Calculated properties

We ran DFT-PBEsol on BaTiNi2Sb2 [R3m] and found that its conventional cell volume (hexagonal axes, 18 atoms) is 394.7 Å³ and its volume per atom is 21.93 Å³.
When Ga3ScO6 [R-3] is calculated with DFT-r2SCAN, the conventional cell volume (hexagonal axes) is 630.5 Å³, the number of atoms in the cell is 60 and the volume per atom is 10.51 Å³.
When Mo3Al [Pm-3m] is calculated with DFT-PBE, the unit cell volume (4 atoms) is 62.29 Å³ and the volume per atom is 15.57 Å³.
We ran DFT-PBEsol on rock-salt MgO and found that its cell volume V (8 atoms) is 74.86 Å³.
When BaPb3F8 [Pm-3m] is calculated with DFT-PBEsol, the conventional cell volume (Z = 1) is 211.5 Å³.
When B1-MoN [Fm-3m] is calculated with DFT-PBEsol, the unit-cell volume (8 atoms) is 78.99 Å³.
When FePd4Ni4 [I4/mmm] is calculated with DFT-PBEsol, the volume of the unit cell is 225.3 Å³ and the number of formula units Z is 2.
When Ag2SeO4 [Fddd] is calculated with DFT-PBEsol (remark: doubtful: it relaxed to a cell whose proportions differ from the given one's by over 8%), the unit-cell volume is 813.5 Å³ and the number of formula units Z is 8.
When Fe2PdPtTe8 [C2/m] is calculated with DFT-PBEsol, the volume of the unit cell is 550.6 Å³, the number of formula units Z is 2 and the volume per atom is 22.94 Å³.
We ran DFT-r2SCAN on SiGe [C2/c] and found that its cell volume is 313.8 Å³, its number of formula units Z is 8 and its volume per atom is 19.61 Å³.
We ran PBE+U on Re2MnO6 [P42/mnm] and found that its unit cell volume (Z = 2) is 210.8 Å³.
When In5GaN6 [P31m] is calculated with PET-MAD-S 1.6+D3(BJ) (machine-learned potential), the unit cell volume (12 atoms) is 175.7 Å³.